Re<sub>2</sub>Ni<sub>4</sub>GaAl (C2/m); PBEsol; conventional cell volume 195.8 Å³; number of formula units Z 2
BaSi4O9 (P321); r2SCAN; cell volume (42 atoms) 493.1 Å³
CaCu<sub>2</sub>Si (P6<sub>3</sub>/mmc); PBEsol; unit cell volume 139.0 Å³; number of formula units Z 2
Sb<sub>4</sub>AlNAs<sub>4</sub> (I-4); r2SCAN; unit cell volume (Z = 2) 498.9 Å³
Co2NiCu (Pmm2); MACE-MPA-0 (machine-learned potential); unit cell volume (Z = 1) 44.61 Å³
InGa<sub>2</sub>AlSbAs<sub>3</sub> (Amm2); HSE06; conventional cell volume 411.6 Å³; number of formula units Z 2
AlB5As6 (Pm); GFN1-xTB (tight binding); unit cell volume (12 atoms) 172.6 Å³
HgNbS2 (P63/mmc); rev-vdW-DF2; unit-cell volume 173.2 Å³; number of formula units Z 2
GaSc<sub>2</sub>Al<sub>2</sub>N<sub>5</sub> (C2); PET-MAD-S 1.6 (machine-learned potential); unit cell volume 242.6 Å³; number of formula units Z 2; volume per atom 12.13 Å³
Ca<sub>3</sub>YPt<sub>4</sub> (I4/mmm); PET-OMAD-S (machine-learned potential); unit-cell volume (Z = 2) 323.9 Å³; volume per atom 20.24 Å³
LiAg<sub>3</sub>H<sub>4</sub>F<sub>8</sub> (R-3m); LDA; unit cell volume (hexagonal axes, Z = 3) 558.5 Å³; volume per atom 11.64 Å³
CaPbHfTiO<sub>6</sub> (I-4); PBE; conventional cell volume 255.8 Å³; number of formula units Z 2
WReS<sub>2</sub>Te<sub>2</sub> (P-6m2); r2SCAN+D3(BJ); unit cell volume 129.7 Å³; number of formula units Z 1; volume per atom 21.61 Å³
BaNi<sub>2</sub>O<sub>3</sub> (Cmmm); PBEsol; unit-cell volume (12 atoms) 170.5 Å³; volume per atom 14.21 Å³
cubic InN; MACE-MPA-0 (machine-learned potential); conventional cell volume 129.7 Å³; number of atoms in the cell 8; volume per atom 16.21 Å³
AuCl (I4/mmm); r2SCAN+D3(BJ); unit cell volume (Z = 4) 169.3 Å³
cubic CaZrF<sub>6</sub>; PBEsol; volume of the conventional unit cell (Z = 4) 616.4 Å³; volume per atom 19.26 Å³
Ba4Au2CuAgAs4 (Imm2); PBEsol; unit cell volume (24 atoms) 625.0 Å³
Ti<sub>2</sub>RuSi<sub>2</sub> (Immm); r2SCAN+SOC; conventional cell volume 146.6 Å³; number of formula units Z 2
MoW<sub>6</sub>Al (C2/m); r2SCAN; cell volume 251.2 Å³; number of atoms in the cell 16
wurtzite MgO (P6<sub>3</sub>mc); revPBE; unit cell volume (Z = 2) 49.97 Å³
TiNb<sub>5</sub>CN<sub>5</sub> (P4mm); PET-OMat-S (machine-learned potential); cell volume 131.3 Å³; number of formula units Z 1
Ca3CuN2S (P4/mmm); MACE-MPA-0 (machine-learned potential); volume of the unit cell (Z = 1) 125.4 Å³
ordered AlP<sub>0.25</sub>As<sub>0.75</sub> (P-43m); optB88-vdW; unit cell volume 182.5 Å³; number of atoms in the cell 8